Simulation summary

scheelite-type NaLaMo₂O₈ (I4̄, tetragonal)
functional: r2SCAN meta-GGA
shear modulus: 32.1 GPa
Young's modulus: 83.8 GPa
Poisson ratio: 0.30
density: 4.83 g/cm³
hydrostatic bulk modulus: 70.9 GPa
universal anisotropy index: 0.44
expt.: NaLaMo2O8 (scheelite, I41/a): density = 4.79 g/cm³ (single crystal)

tetragonal Cu₄MnTe₄ (I4̄2m, tetragonal)
functional: TM
density of states within about 0.4 eV of the Fermi level: 0.469 states/eV per atom
spin polarisation near the Fermi level: 29.11 %
largest spin moment on one atom: 3.757 μB

Sc2Se3 (Fddd), Se 3d5/2 core level
functional: HSE06 hybrid DFT
binding energy from the valence band top: 52.36 eV

rhombohedral aluminium trifluoride
functional: r2SCAN meta-GGA
lattice thermal conductivity along a at 300 K by the Boltzmann equation in r2SCAN: 18.15 W/(m K)
lattice thermal conductivity along b at 300 K by the Boltzmann equation in r2SCAN: 18.15 W/(m K)
lattice thermal conductivity along c at 300 K by the Boltzmann equation in r2SCAN: 25.34 W/(m K)
free path beyond which half of the heat is carried at 300 K by the Boltzmann equation in r2SCAN: 12.6 nm
mean lattice thermal conductivity with one isotope of each element at 300 K by the Boltzmann equation in r2SCAN: 20.55 W/(m K)
share of the heat-carrying phonons' scattering that is by four-phonon collisions at 300 K by the Boltzmann equation in r2SCAN: 7.4 %
expt.: AlF3 (phase not stated): thermal conductivity = 0.31 W/(m K) (cross-plane, 0.194-0.544 um film on sapphire)

tetragonal Hf₂NbAl (P4/mmm, tetragonal)
functional: r2SCAN meta-GGA
field gradient Vzz (Hf): -11.4 ×10²¹ V/m²
field gradient's asymmetry (Hf): 0.64
quadrupole coupling size (Hf): 931 MHz
highest NQR line (Hf): 191 MHz
field gradient Vzz (Nb): -2.48 ×10²¹ V/m²
field gradient's asymmetry (Nb): 0.62

LiBa3Ru2O9 (Cmcm)
functional: r2SCAN meta-GGA
gap slope with pressure: -3.8 meV/GPa
calculated gap slope with log volume: 0.35 eV
calculated least direct gap slope with log volume: 0.35 eV
log moment slope with log volume: 0.23
hydrostatic bulk modulus: 91.8 GPa

orthorhombic La₂PdGe₃ (Imm2, orthorhombic)
functional: r2SCAN meta-GGA
shear modulus: 38.8 GPa
Young's modulus: 101 GPa
Poisson ratio: 0.30
density: 7.18 g/cm³
hydrostatic bulk modulus: 82.3 GPa

tetragonal gallium orthoniobate (GaNbO₄) (I4̄m2, tetragonal)
functional: HSE06 hybrid DFT
formation energy: -2.41 eV/atom

CuRhCl4 (P-1)
functional: r2SCAN+rVV10
calculated least direct gap: 1.06 eV

MgAg4Ga3 (C2/m)
functional: r2SCAN meta-GGA
remark: metallic, and in good metals electrons carry most of the heat
bulk over shear modulus: 3.97
longitudinal sound speed: 3.68 km/s
transverse sound speed: 1.60 km/s
mean sound speed: 1.80 km/s
Debye temperature: 208 K
minimum lattice thermal conductivity: 0.57 W/(m K)

SrLaIr2Ga2 (P-3m1)
functional: r2SCAN meta-GGA
states at the Fermi level per eV per atom of its element (Sr 4d): 0.39
states at the Fermi level per eV per atom of its element (La 5d): 0.63
states at the Fermi level per eV per atom of its element (La 4f): 0.068
states at the Fermi level per eV per atom of its element (Ir 5d): 0.41
states at the Fermi level per eV per atom of its element (Ga 4s): 0.047
states at the Fermi level per eV per atom of its element (Ga 4p): 0.65

orthorhombic BiCdS₂Cl (Pnma, orthorhombic)
functional: r2SCAN shifted to the HSE06 gap
refractive index at long wavelengths: 2.69
electronic permittivity: 7.25
refractive index at 589 nm: 2.93
birefringence at long wavelengths: 0.221
birefringence at 589 nm: 0.317
Abbe number: 8.7

tetragonal Nb₃Mo (P4/mmm, tetragonal)
functional: r2SCAN meta-GGA
electrons per atom (filled shells, Nb 4d): 4.2
band centre from the Fermi level (filled shells, Nb 4d): -1.78 eV
electrons per atom (filled shells, Mo 4d): 5.2
band centre from the Fermi level (filled shells, Mo 4d): -1.84 eV

monoclinic Pb₂SnZnS₄ (Pm, monoclinic), under an applied pressure of 4 GPa
functional: r2SCAN meta-GGA
electron effective mass: 0.45 m_e

CaP (P-6m2)
functional: r2SCAN meta-GGA
calculated band gap: 0.57 eV

orthorhombic SrCa₂Te₃ (Immm, orthorhombic), La_Ca defect
functional: r2SCAN+rVV10 with HSE06 band edges
remark: further charges may be stable
unpaired electrons (charge +1): 0.00
unpaired electrons (charge 0): 1